Computed values

crystal  symmetry  method  result
ordered Hf0.5Ti0.5W7  Cmmm  r²SCAN  Drude plasma frequency 5.58 eV; Fermi-surface rms average of v_F 7.14 ×10⁵ m/s; product of resistivity and mean free path 12.3 ×10⁻¹⁶ Ω m²; plasma frequency along the direction where it is lowest 5.44 eV; highest plasma frequency ω_p in any direction 5.78 eV; ρλ product along the best axis 11.6 ×10⁻¹⁶ Ω m²
BaRhZnGa  R3m  r²SCAN  Drude plasma frequency 4.41 eV; Fermi-surface rms average of v_F 5.67 ×10⁵ m/s; product of resistivity and mean free path 16.4 ×10⁻¹⁶ Ω m²; plasma frequency along the direction where it is lowest 2.43 eV; highest plasma frequency ω_p in any direction 5.12 eV; ρλ product along the best axis 13.1 ×10⁻¹⁶ Ω m²
Pd6Sn2Te  P-62m  r²SCAN  Drude plasma frequency 4.83 eV; Fermi-surface rms average of v_F 6.84 ×10⁵ m/s; product of resistivity and mean free path 15.8 ×10⁻¹⁶ Ω m²; plasma frequency along the direction where it is lowest 4.53 eV; highest plasma frequency ω_p in any direction 4.97 eV; ρλ product along the best axis 15.3 ×10⁻¹⁶ Ω m²
Y7Rh3  P6_3mc  r²SCAN  Drude plasma frequency 1.15 eV; Fermi-surface rms average of v_F 1.58 ×10⁵ m/s; product of resistivity and mean free path 63.1 ×10⁻¹⁶ Ω m²; plasma frequency along the direction where it is lowest 1.08 eV; highest plasma frequency ω_p in any direction 1.27 eV; ρλ product along the best axis 51.3 ×10⁻¹⁶ Ω m²
Sr12MgZn5  Immm  r²SCAN  Drude plasma frequency 1.88 eV; Fermi-surface rms average of v_F 2.69 ×10⁵ m/s; product of resistivity and mean free path 41.1 ×10⁻¹⁶ Ω m²; plasma frequency along the direction where it is lowest 1.72 eV; highest plasma frequency ω_p in any direction 2.00 eV; ρλ product along the best axis 35.7 ×10⁻¹⁶ Ω m²
SrCa2LaTe4  P2/m  r2SCAN+rVV10  Drude plasma frequency 2.94 eV; Fermi-surface rms average of v_F 6.18 ×10⁵ m/s; product of resistivity and mean free path 35.4 ×10⁻¹⁶ Ω m²; plasma frequency along the direction where it is lowest 2.79 eV; highest plasma frequency ω_p in any direction 3.10 eV; ρλ product along the best axis 32.3 ×10⁻¹⁶ Ω m²
LaCu  Pm-3m  r²SCAN  Drude plasma frequency 5.56 eV; Fermi-surface rms average of v_F 6.56 ×10⁵ m/s; product of resistivity and mean free path 10.5 ×10⁻¹⁶ Ω m²
Ba2TeSe3  Immm  r2SCAN+rVV10  Drude plasma frequency 3.73 eV; Fermi-surface rms average of v_F 10.8 ×10⁵ m/s; product of resistivity and mean free path 46.4 ×10⁻¹⁶ Ω m²; plasma frequency along the direction where it is lowest 0.16 eV; highest plasma frequency ω_p in any direction 6.22 eV; ρλ product along the best axis 19.1 ×10⁻¹⁶ Ω m²
Ca2CuZn6  P-3m1  r²SCAN  Drude plasma frequency 5.49 eV; Fermi-surface rms average of v_F 6.73 ×10⁵ m/s; product of resistivity and mean free path 12.0 ×10⁻¹⁶ Ω m²; plasma frequency along the direction where it is lowest 5.10 eV; highest plasma frequency ω_p in any direction 5.68 eV; ρλ product along the best axis 11.4 ×10⁻¹⁶ Ω m²
ZrCoPtZn  F-43m  r²SCAN  Drude plasma frequency 3.67 eV; Fermi-surface rms average of v_F 5.10 ×10⁵ m/s; product of resistivity and mean free path 19.3 ×10⁻¹⁶ Ω m²
ScAgGe  P-62m  r²SCAN  Drude plasma frequency 1.34 eV; Fermi-surface rms average of v_F 2.96 ×10⁵ m/s; product of resistivity and mean free path 90.3 ×10⁻¹⁶ Ω m²; plasma frequency along the direction where it is lowest 0.95 eV; highest plasma frequency ω_p in any direction 1.89 eV; ρλ product along the best axis 48.1 ×10⁻¹⁶ Ω m²
La2RuAgGa  P2_1/m  r²SCAN  Drude plasma frequency 2.97 eV; Fermi-surface rms average of v_F 3.77 ×10⁵ m/s; product of resistivity and mean free path 22.3 ×10⁻¹⁶ Ω m²; plasma frequency along the direction where it is lowest 2.41 eV; highest plasma frequency ω_p in any direction 3.52 eV; ρλ product along the best axis 17.0 ×10⁻¹⁶ Ω m²
Mn2Co2Ir2AlSi  P-4m2  r²SCAN  Drude plasma frequency 3.25 eV; Fermi-surface rms average of v_F 3.90 ×10⁵ m/s; product of resistivity and mean free path 19.9 ×10⁻¹⁶ Ω m²; plasma frequency along the direction where it is lowest 3.24 eV; highest plasma frequency ω_p in any direction 3.27 eV; ρλ product along the best axis 19.7 ×10⁻¹⁶ Ω m²
TiCr5  Cmmm  r²SCAN  Drude plasma frequency 3.49 eV; Fermi-surface rms average of v_F 3.62 ×10⁵ m/s; product of resistivity and mean free path 16.3 ×10⁻¹⁶ Ω m²; plasma frequency along the direction where it is lowest 2.77 eV; highest plasma frequency ω_p in any direction 4.29 eV; ρλ product along the best axis 9.63 ×10⁻¹⁶ Ω m²
Ba3AuAs  C2/m  r2SCAN+rVV10  Drude plasma frequency 1.63 eV; Fermi-surface rms average of v_F 2.52 ×10⁵ m/s; product of resistivity and mean free path 49.7 ×10⁻¹⁶ Ω m²; plasma frequency along the direction where it is lowest 1.55 eV; highest plasma frequency ω_p in any direction 1.75 eV; ρλ product along the best axis 46.8 ×10⁻¹⁶ Ω m²
Sc4NiGa  P2_1/m  r²SCAN  Drude plasma frequency 1.93 eV; Fermi-surface rms average of v_F 1.91 ×10⁵ m/s; product of resistivity and mean free path 27.6 ×10⁻¹⁶ Ω m²; plasma frequency along the direction where it is lowest 1.76 eV; highest plasma frequency ω_p in any direction 2.05 eV; ρλ product along the best axis 22.8 ×10⁻¹⁶ Ω m²
Ba8IrPt3  R-3m  r2SCAN+rVV10  Drude plasma frequency 2.57 eV; Fermi-surface rms average of v_F 4.89 ×10⁵ m/s; product of resistivity and mean free path 37.5 ×10⁻¹⁶ Ω m²; plasma frequency along the direction where it is lowest 2.39 eV; highest plasma frequency ω_p in any direction 2.65 eV; ρλ product along the best axis 35.8 ×10⁻¹⁶ Ω m²
ScPd12Bi3  P4/mmm  r²SCAN  Drude plasma frequency 2.93 eV; Fermi-surface rms average of v_F 3.13 ×10⁵ m/s; product of resistivity and mean free path 20.8 ×10⁻¹⁶ Ω m²; plasma frequency along the direction where it is lowest 1.72 eV; highest plasma frequency ω_p in any direction 3.38 eV; ρλ product along the best axis 16.1 ×10⁻¹⁶ Ω m²
CuIn2Se4  I-4  r2SCAN+rVV10  Drude plasma frequency 2.57 eV; Fermi-surface rms average of v_F 3.15 ×10⁵ m/s; product of resistivity and mean free path 24.6 ×10⁻¹⁶ Ω m²; plasma frequency along the direction where it is lowest 2.54 eV; highest plasma frequency ω_p in any direction 2.58 eV; ρλ product along the best axis 24.4 ×10⁻¹⁶ Ω m²
La2MnSi2  C2/m  r²SCAN  Drude plasma frequency 0.42 eV; Fermi-surface rms average of v_F 1.62 ×10⁵ m/s; product of resistivity and mean free path 508 ×10⁻¹⁶ Ω m²; plasma frequency along the direction where it is lowest 0.33 eV; highest plasma frequency ω_p in any direction 0.48 eV; ρλ product along the best axis 431 ×10⁻¹⁶ Ω m²
SrCa2Pd7B2  R-3m  r²SCAN  Drude plasma frequency 2.92 eV; Fermi-surface rms average of v_F 4.97 ×10⁵ m/s; product of resistivity and mean free path 30.8 ×10⁻¹⁶ Ω m²; plasma frequency along the direction where it is lowest 2.45 eV; highest plasma frequency ω_p in any direction 3.69 eV; ρλ product along the best axis 20.8 ×10⁻¹⁶ Ω m²
Sc2MgIr3  Cmmm  r²SCAN  Drude plasma frequency 6.38 eV; Fermi-surface rms average of v_F 9.19 ×10⁵ m/s; product of resistivity and mean free path 11.5 ×10⁻¹⁶ Ω m²; plasma frequency along the direction where it is lowest 6.27 eV; highest plasma frequency ω_p in any direction 6.49 eV; ρλ product along the best axis 10.9 ×10⁻¹⁶ Ω m²
La8NiAl2  C2/m  r²SCAN  Drude plasma frequency 2.39 eV; Fermi-surface rms average of v_F 2.57 ×10⁵ m/s; product of resistivity and mean free path 23.7 ×10⁻¹⁶ Ω m²; plasma frequency along the direction where it is lowest 2.02 eV; highest plasma frequency ω_p in any direction 2.60 eV; ρλ product along the best axis 20.1 ×10⁻¹⁶ Ω m²
Ba5Ga5As  P-6m2  r²SCAN  Drude plasma frequency 1.25 eV; Fermi-surface rms average of v_F 2.83 ×10⁵ m/s; product of resistivity and mean free path 94.2 ×10⁻¹⁶ Ω m²; plasma frequency along the direction where it is lowest 1.11 eV; highest plasma frequency ω_p in any direction 1.31 eV; ρλ product along the best axis 88.1 ×10⁻¹⁶ Ω m²
Mg2FePt9  P4/mmm  r²SCAN  Drude plasma frequency 4.15 eV; Fermi-surface rms average of v_F 3.46 ×10⁵ m/s; product of resistivity and mean free path 11.1 ×10⁻¹⁶ Ω m²; plasma frequency along the direction where it is lowest 2.79 eV; highest plasma frequency ω_p in any direction 4.69 eV; ρλ product along the best axis 8.89 ×10⁻¹⁶ Ω m²
AlTi4S8  R-3m  r²SCAN  Drude plasma frequency 1.67 eV; Fermi-surface rms average of v_F 2.54 ×10⁵ m/s; product of resistivity and mean free path 49.5 ×10⁻¹⁶ Ω m²; plasma frequency along the direction where it is lowest 1.20 eV; highest plasma frequency ω_p in any direction 1.86 eV; ρλ product along the best axis 40.4 ×10⁻¹⁶ Ω m²
Ta2Ni3Si  R-3m  r²SCAN  Drude plasma frequency 3.62 eV; Fermi-surface rms average of v_F 3.68 ×10⁵ m/s; product of resistivity and mean free path 14.7 ×10⁻¹⁶ Ω m²; plasma frequency along the direction where it is lowest 3.37 eV; highest plasma frequency ω_p in any direction 4.07 eV; ρλ product along the best axis 11.8 ×10⁻¹⁶ Ω m²
Ir2WAl  P4/mmm  r²SCAN  Drude plasma frequency 5.92 eV; Fermi-surface rms average of v_F 9.63 ×10⁵ m/s; product of resistivity and mean free path 13.6 ×10⁻¹⁶ Ω m²; plasma frequency along the direction where it is lowest 5.89 eV; highest plasma frequency ω_p in any direction 5.99 eV; ρλ product along the best axis 13.4 ×10⁻¹⁶ Ω m²
La2Pd4Sn3Bi  P-4m2  r²SCAN  Drude plasma frequency 4.30 eV; Fermi-surface rms average of v_F 5.46 ×10⁵ m/s; product of resistivity and mean free path 15.2 ×10⁻¹⁶ Ω m²; plasma frequency along the direction where it is lowest 2.89 eV; highest plasma frequency ω_p in any direction 4.85 eV; ρλ product along the best axis 12.3 ×10⁻¹⁶ Ω m²
VCr2Pt9  P4/mmm  r²SCAN  Drude plasma frequency 4.41 eV; Fermi-surface rms average of v_F 3.05 ×10⁵ m/s; product of resistivity and mean free path 8.85 ×10⁻¹⁶ Ω m²; plasma frequency along the direction where it is lowest 4.05 eV; highest plasma frequency ω_p in any direction 4.59 eV; ρλ product along the best axis 8.20 ×10⁻¹⁶ Ω m²
Y6CTe5  C2/m  r2SCAN+rVV10  Drude plasma frequency 2.78 eV; Fermi-surface rms average of v_F 3.75 ×10⁵ m/s; product of resistivity and mean free path 24.9 ×10⁻¹⁶ Ω m²; plasma frequency along the direction where it is lowest 2.71 eV; highest plasma frequency ω_p in any direction 2.87 eV; ρλ product along the best axis 24.5 ×10⁻¹⁶ Ω m²
CoGeRuO6  P-31c  r2SCAN+U  Drude plasma frequency 1.44 eV; Fermi-surface rms average of v_F 1.53 ×10⁵ m/s; product of resistivity and mean free path 37.6 ×10⁻¹⁶ Ω m²; plasma frequency along the direction where it is lowest 1.41 eV; highest plasma frequency ω_p in any direction 1.49 eV; ρλ product along the best axis 35.7 ×10⁻¹⁶ Ω m²